Simulation summary

When SnGe (P63mc) is calculated with rSCAN, the conventional cell volume (4 atoms) is 114.7 Å³.